Simulation summary

| Crystal | Space group | Method | Result |
|---|---|---|---|
| Sc2FeRu4RhB2 | P4/mbm, tetragonal | DFT-r2SCAN | electric field gradient V_zz at B 0.46 ×10²¹ V/m²; boron electric field gradient (EFG) asymmetry parameter 0.27; B quadrupolar coupling constant C_Q (absolute value) 0.450 MHz; highest NQR transition frequency for B 0.227 MHz |
| Ca3Mn2V3O12 | Ia-3d | r²SCAN+U | electric field gradient V_zz at O 2.76 ×10²¹ V/m²; oxygen electric field gradient (EFG) asymmetry parameter 0.37; O quadrupolar coupling constant C_Q (absolute value) 1.71 MHz; highest NQR transition frequency for O 0.499 MHz |
| gallium arsenide (GaAs) | P42/mnm, tetragonal | r²SCAN+rVV10 | electric field gradient V_zz at Ga 2.56 ×10²¹ V/m²; gallium electric field gradient (EFG) asymmetry parameter 0.18; Ga quadrupolar coupling constant C_Q (absolute value) 10.6 MHz; highest NQR transition frequency for Ga 5.32 MHz; electric field gradient V_zz at As -0.25 ×10²¹ V/m²; arsenic electric field gradient (EFG) asymmetry parameter 0.00 |
| sodium thallium uranium fluoride (NaTlUF6) | P-31c, trigonal | r²SCAN+U | electric field gradient V_zz at Na 0.126 ×10²¹ V/m²; sodium electric field gradient (EFG) asymmetry parameter 0.00; Na quadrupolar coupling constant C_Q (absolute value) 0.317 MHz; highest NQR transition frequency for Na 0.158 MHz; electric field gradient V_zz at Tl -0.55 ×10²¹ V/m²; thallium electric field gradient (EFG) asymmetry parameter 0.00 |
| Sr2AgAuP2 | P-6m2 | DFT-r2SCAN | electric field gradient V_zz at Sr -0.94 ×10²¹ V/m²; strontium electric field gradient (EFG) asymmetry parameter 0.00; Sr quadrupolar coupling constant C_Q (absolute value) 6.91 MHz; highest NQR transition frequency for Sr 1.15 MHz; electric field gradient V_zz at Ag 24.7 ×10²¹ V/m²; silver electric field gradient (EFG) asymmetry parameter 0.00 |
| intermetallic WIr3Ga2 | P4/mmm, tetragonal | DFT-r2SCAN | electric field gradient V_zz at W 6.07 ×10²¹ V/m²; tungsten electric field gradient (EFG) asymmetry parameter 0.00; electric field gradient V_zz at Ga -2.58 ×10²¹ V/m²; gallium electric field gradient (EFG) asymmetry parameter 0.00; Ga quadrupolar coupling constant C_Q (absolute value) 10.7 MHz; highest NQR transition frequency for Ga 5.34 MHz |
| intermetallic FeRh2Pt5 | Fmmm, orthorhombic | DFT-r2SCAN | electric field gradient V_zz at Fe -3.30 ×10²¹ V/m²; iron electric field gradient (EFG) asymmetry parameter 0.43; electric field gradient V_zz at Rh -1.92 ×10²¹ V/m² |
| intermetallic Co3CuAl4 | P4/mmm, tetragonal | DFT-r2SCAN | electric field gradient V_zz at Cu -0.88 ×10²¹ V/m²; copper electric field gradient (EFG) asymmetry parameter 0.05; Cu quadrupolar coupling constant C_Q (absolute value) 4.66 MHz; highest NQR transition frequency for Cu 2.33 MHz |
| cesium sodium chromium oxide (CsNa2CrO4) | I-42m, tetragonal | r²SCAN+U | electric field gradient V_zz at O 3.83 ×10²¹ V/m²; oxygen electric field gradient (EFG) asymmetry parameter 0.98; O quadrupolar coupling constant C_Q (absolute value) 2.37 MHz; highest NQR transition frequency for O 0.630 MHz |
| Bi2Se2IBr | P3m1, trigonal | r²SCAN+rVV10 | electric field gradient V_zz at I 18.7 ×10²¹ V/m²; iodine electric field gradient (EFG) asymmetry parameter 0.00; I quadrupolar coupling constant C_Q (absolute value) 311 MHz; highest NQR transition frequency for I 93.4 MHz; electric field gradient V_zz at Br 5.78 ×10²¹ V/m²; bromine electric field gradient (EFG) asymmetry parameter 0.00 |
| Y3GeO5(OH)3 | P21/m, monoclinic | DFT-r2SCAN | electric field gradient V_zz at Ge 1.40 ×10²¹ V/m²; germanium electric field gradient (EFG) asymmetry parameter 0.92; Ge quadrupolar coupling constant C_Q (absolute value) 6.63 MHz; highest NQR transition frequency for Ge 1.03 MHz |
| intermetallic Y3Co3In | Cmcm, orthorhombic | DFT-r2SCAN | electric field gradient V_zz at In 13.6 ×10²¹ V/m²; indium electric field gradient (EFG) asymmetry parameter 0.39; In quadrupolar coupling constant C_Q (absolute value) 255 MHz; highest NQR transition frequency for In 41.9 MHz |
| sodium lithium tantalum selenide (NaLiTa2Se4) | P-3m1, trigonal | DFT-r2SCAN | electric field gradient V_zz at Na -0.76 ×10²¹ V/m²; sodium electric field gradient (EFG) asymmetry parameter 0.00; Na quadrupolar coupling constant C_Q (absolute value) 1.91 MHz; highest NQR transition frequency for Na 0.956 MHz; electric field gradient V_zz at Li -0.048 ×10²¹ V/m²; lithium electric field gradient (EFG) asymmetry parameter 0.00 |
| intermetallic TiV6Fe2 | C2/m, monoclinic | DFT-r2SCAN | electric field gradient V_zz at Ti -0.52 ×10²¹ V/m²; titanium electric field gradient (EFG) asymmetry parameter 0.98; Ti quadrupolar coupling constant C_Q (absolute value) 3.11 MHz; highest NQR transition frequency for Ti 0.598 MHz; electric field gradient V_zz at Fe 2.25 ×10²¹ V/m²; iron electric field gradient (EFG) asymmetry parameter 0.40 |
| FeAs3O9 | Cc, monoclinic | r²SCAN+U | electric field gradient V_zz at Fe 1.14 ×10²¹ V/m²; iron electric field gradient (EFG) asymmetry parameter 0.54 |
| magnesium metavanadate (MgV2O6) | C2/m, monoclinic | DFT-r2SCAN | electric field gradient V_zz at Mg -1.78 ×10²¹ V/m²; magnesium electric field gradient (EFG) asymmetry parameter 0.87; Mg quadrupolar coupling constant C_Q (absolute value) 8.58 MHz; highest NQR transition frequency for Mg 2.32 MHz; electric field gradient V_zz at V -2.28 ×10²¹ V/m²; vanadium electric field gradient (EFG) asymmetry parameter 0.75 |
| intermetallic CoPd4Pt | C2/m, monoclinic | DFT-r2SCAN | electric field gradient V_zz at Co -0.78 ×10²¹ V/m²; cobalt electric field gradient (EFG) asymmetry parameter 0.81; Co quadrupolar coupling constant C_Q (absolute value) 7.91 MHz; highest NQR transition frequency for Co 1.58 MHz |
| Zr2CuAs4 | P-4m2 | DFT-r2SCAN | electric field gradient V_zz at Zr 2.20 ×10²¹ V/m²; zirconium electric field gradient (EFG) asymmetry parameter 0.71; Zr quadrupolar coupling constant C_Q (absolute value) 9.36 MHz; highest NQR transition frequency for Zr 2.60 MHz; electric field gradient V_zz at Cu 0.89 ×10²¹ V/m²; copper electric field gradient (EFG) asymmetry parameter 0.00 |
| Cu2PdSiS4 | I-42m, tetragonal | DFT-r2SCAN | electric field gradient V_zz at S 7.46 ×10²¹ V/m²; sulfur electric field gradient (EFG) asymmetry parameter 0.73; S quadrupolar coupling constant C_Q (absolute value) 12.5 MHz; highest NQR transition frequency for S 6.79 MHz |
| cesium silver yttrium bromide (CsAgYBr5) | C2/c, monoclinic | r²SCAN+rVV10 | electric field gradient V_zz at Cs 5.45 ×10²¹ V/m²; cesium electric field gradient (EFG) asymmetry parameter 0.99; Cs quadrupolar coupling constant C_Q (absolute value) 0.452 MHz; highest NQR transition frequency for Cs 0.087 MHz; electric field gradient V_zz at Ag -3.72 ×10²¹ V/m²; silver electric field gradient (EFG) asymmetry parameter 0.70 |
| SrRhPdGa2 | P4/nmm | DFT-r2SCAN | electric field gradient V_zz at Sr 0.74 ×10²¹ V/m²; strontium electric field gradient (EFG) asymmetry parameter 0.00; Sr quadrupolar coupling constant C_Q (absolute value) 5.43 MHz; highest NQR transition frequency for Sr 0.906 MHz; electric field gradient V_zz at Rh -3.46 ×10²¹ V/m²; rhodium electric field gradient (EFG) asymmetry parameter 0.00 |
| intermetallic ZrPdCuAl | P-3m1, trigonal | DFT-r2SCAN | electric field gradient V_zz at Zr -5.25 ×10²¹ V/m²; zirconium electric field gradient (EFG) asymmetry parameter 0.00; Zr quadrupolar coupling constant C_Q (absolute value) 22.4 MHz; highest NQR transition frequency for Zr 6.71 MHz; electric field gradient V_zz at Pd -2.67 ×10²¹ V/m²; palladium electric field gradient (EFG) asymmetry parameter 0.00 |
| intermetallic Ni3Cu | Pmmn, orthorhombic | DFT-r2SCAN | electric field gradient V_zz at Cu 0.64 ×10²¹ V/m²; copper electric field gradient (EFG) asymmetry parameter 0.77; Cu quadrupolar coupling constant C_Q (absolute value) 3.38 MHz; highest NQR transition frequency for Cu 1.85 MHz |
| Sb3AsTe3 | R-3m, rhombohedral | r²SCAN+rVV10 | electric field gradient V_zz at As -5.90 ×10²¹ V/m²; arsenic electric field gradient (EFG) asymmetry parameter 0.00; As quadrupolar coupling constant C_Q (absolute value) 44.4 MHz; highest NQR transition frequency for As 22.2 MHz |